Calculated properties

CsZnMnF6 (Imma)
functional: hybrid DFT (HSE06)
calculated band-gap energy: 3.58 eV

amorphous indium-sulfur (15 at.% In and 85 at.% S)
functional: r2SCAN+rVV10
remark: a learned potential made the glass
mass density ρ_m: 2.81 g cm⁻³

YbB6 (ytterbium boride) (Pm-3m)
functional: SCAN
formation energy from the elements: -0.45 eV/atom

Na-Hg compound Na2Hg7 (R-3m)
functional: DFT (r2SCAN)
atomic volume: 24.9 Å^3/atom

BaAl2Te4 (barium aluminum telluride) (I422)
functional: r2SCAN+rVV10 shifted to the HSE06 gap
calculated absorption edge offset above E_g: 0.91 eV
photon energy hν at the 10 per micron onset of direct absorption: 3.38 eV
absorption coefficient at 589 nm from direct transitions: 0.00 per μm
η_max of an ideal 0.5 μm thick solar cell (direct transitions only): 2.9 %

K3GdF6 (P21/c)
functional: rVV10
formation energy from the elements: -3.43 eV/atom

Ti-Mo-Cu-Ni compound Ti6Mo2CuNi3 (I4mm)
functional: DFT (r2SCAN)
formation energy from the elements: -0.23 eV/atom

VLiSi2O6 pyroxene
functional: r2SCAN + spin-orbit coupling
V orbital moment for magnetization along the b axis: -0.039 μ_B

NiAg4Cu3 (C2/m), on the lattice of Ag4PtCu3
functional: DFT (r2SCAN)
mean nearest-neighbour distance: 2.731 angstrom
mean distance between the nickel site and the 12 closest atoms: 2.769 angstrom

Sb4SSeTe4, sheet, +1% uniaxial strain along a shortest lattice vector
functional: DFT (r2SCAN)
remark: doubtful
EA: 4.15 eV

TlCaErBr6 (P-31c)
functional: r2SCAN+rVV10
effective hole mass parallel to the ab plane: 0.82 m0
c-axis hole effective mass: 0.77 m0

PuHBr2 (R3m)
functional: r2SCAN+rVV10
E(VB) − E(VB−1) in the spin channel of the valence-band maximum: 0.00 eV
E_VBM − E_VBM(opposite spin): 0.02 eV

stannite-type SnCdCu2Se4, H interstitial
functional: r2SCAN with HSE06 band edges
(+/0) defect level above the top of the valence band: 0.60 eV
(+/0) defect level below the bottom of the conduction band: 0.00 eV

Mn-Sn compound Mn3Sn2 (Pnma)
functional: DFT (r2SCAN)
C44: 55.7 GPa
C55: 45.8 GPa
C66: 60.7 GPa

TbFe(CN)6·4H2O (Cmcm)
functional: r2SCAN+rVV10
E(VB) − E(VB−1) in the spin channel of the valence-band maximum: 0.02 eV

Sr2La2O5 (strontium lanthanum oxide) (Cmce)
functional: DFT (r2SCAN)
wavenumber of the most intense infrared band: 152 cm⁻¹
highest infrared intensity among the vibrational modes: 1720 km/mol
total intensity of the IR-active modes: 7240 km/mol
largest ω_LO among the polar modes: 553 cm⁻¹

Rh6ZnAs4 (rhodium zinc arsenide) (P-6m2)
functional: DFT (r2SCAN)
CIE 1976 lightness: 75
CIELAB a*: 2
b*: -3
CIELAB chroma C*: 4

TaCa3As3O (Pnma)
functional: DFT (r2SCAN)
energy above the convex hull: 0.0 meV per atom
E_coh: 4.87 eV/atom
crystallographic density D_x: 4.60 g cm⁻³
formation energy E_f calculated with spin–orbit coupling (SOC): -1.665 eV/atom

Sr-Pd-Zn compound SrPdZn2 (Cmcm)
functional: DFT (r2SCAN)
C11: 89.2 GPa
C12: 27.7 GPa
C13: 53.3 GPa
C22: 65.5 GPa
C23: 21.8 GPa
C33: 72.8 GPa

CaZrO3 (calcium zirconium oxide) (R-3)
functional: DFT (r2SCAN)
C11: 266 GPa
C12: 131 GPa
C13: 78.5 GPa
C33: 178 GPa
C44: 58.4 GPa
C14: 9.1 GPa

Ti-Mn compound Ti2Mn (I4/mmm)
functional: TPSS
DOS near E_F (about ±0.4 eV): 1.317 states/eV per atom

BaGa4O7 (barium gallium oxide) (P6_3/m), neutral Ba monovacancy, Ba-rich limit
functional: DFT (r2SCAN)
energy of formation: 10.42 eV

Ba3InAlGe2 (barium indium aluminum germanide) (Imm2)
functional: DFT (r2SCAN)
imaginary part of the dielectric constant due to interband transitions at 3 eV: 13
imaginary part of the dielectric constant due to interband transitions at 5 eV: 5.4

ordered In0.25Al0.75As (P-43m), As antisite on the In site
functional: hybrid DFT (HSE06)
(2+/+) defect level above the top of the valence band: 0.71 eV
(2+/+) defect level below the bottom of the conduction band: 1.47 eV
(+/0) defect level above the top of the valence band: 1.12 eV
(+/0) defect level below the bottom of the conduction band: 1.06 eV
(0/-) defect level above the top of the valence band: 2.15 eV
(0/-) defect level below the bottom of the conduction band: 0.03 eV